Simulation summary

When RbNb3O8 [Pmmn, No. 59] is calculated with r2SCAN, the energy separation between the two highest valence bands is 0.00 eV.

We ran r²SCAN+rVV10 with HSE06 band edges on P_Se in monoclinic As2Se3 (4e site at (0.13, 0.62, 0.6), most favorable growth conditions for the defect) (remark: further charges may be stable) and found that its defect formation energy at the valence band maximum (q = +1) is 0.28 eV, its defect formation energy at the valence band maximum (q = 0) is 1.17 eV and its defect formation energy at the valence band maximum (q = -1) is 1.96 eV.

We ran PBEsol on Zr2N2Se [P63/mmc] and found that its computed electronic band gap is 0.29 eV.

We ran r2SCAN on Be2Zn3Al5As5Te5 [P-4, No. 81] and found that its volume is 24.4 A^3/atom.

We ran r²SCAN+rVV10 on MgAsS3 [C2/m] (at 600 K) and found that its median v_g (heat carriers, lowest-κ direction) is 1.8 km/s and its median heat-carrier lifetime in the least thermally conductive direction is 24 ps.

We ran r²SCAN+rVV10 on Cs3Tb3PuS8 [R-3m, No. 166] and found that its average Bader volume of Cs is 36.4 Å³, its average Bader volume of Tb is 16.3 Å³, its average Bader volume of Pu is 18.8 Å³ and its average Bader volume of S is 32.8 Å³.

We ran r2SCAN on Cu3NbO4 [I-42m] and found that its Cu 3d partial density of states at the Fermi level per eV per Cu atom is 0.079, its Nb 4d partial density of states at the Fermi level per eV per Nb atom is 0.004 and its O 2p partial density of states at the Fermi level per eV per O atom is 0.015.

When Zr3Ir [I-42m] is calculated with r2SCAN, the shear modulus of elasticity is 28 GPa and the Young's modulus is 78 GPa.

We ran r2SCAN on Sr3Sc4O9 [R3, No. 146] and found that its bulk/shear modulus ratio is 2.12, its compressional wave velocity is 6.98 km/s, its shear sound velocity is 3.76 km/s, its average sound speed v_avg is 4.19 km/s, its Debye temp. is 522 K and its κ_min is 1.4 W m⁻¹ K⁻¹.

We ran r2SCAN on La4MgRh [F-43m, No. 216] and found that its formation energy from the elements is -0.38 eV atom⁻¹.

We ran r2SCAN on IrPdAl4 [C2/m] and found that its imaginary part of the interband dielectric function at 3 eV is 18 and its imaginary part of the interband dielectric function at 5 eV is 14.

When RbLiTiO3 [Cmcm, No. 63] is calculated with r²SCAN shifted to the HSE06 gap, the refractive index n along [100] at λ = 589 nm is 1.84, the refractive index along the b axis at 589 nm is 1.94 and the refractive index n_c at 589 nm is 1.92.

We ran r2SCAN on Zr2NiCu3Si4 [P-4m2, No. 115] and found that its average Bader volume of Zr is 14.1 Å³, its average Bader volume of Ni is 13.0 Å³, its average Bader volume of Cu is 12.6 Å³ and its average Bader volume of Si is 15.3 Å³.

When LaCuAl3 [I-4m2] is calculated with r2SCAN, the closest Al–Al contact distance is 2.57 Å, the minimum Cu–Al interatomic distance is 2.57 Å and the minimum La–Al interatomic distance is 3.29 Å.

When a hexagonal La (0001)/trigonal CaMg2Bi2 (0001) junction, lattice match 2 is calculated with r²SCAN+rVV10, the d_min (film–substrate) is 3.19 Å and the interface dipole (ID) is 0.306 eV.

When Pb2P2Se6 [P21/c] (temperature: 900, bands: hse06, carriers: electrons, doping: 19) is calculated with r²SCAN's bands fitted to HSE06's (with spin-orbit coupling), the band gap used in the calculation (HSE06 with spin-orbit coupling) is 2.04 eV.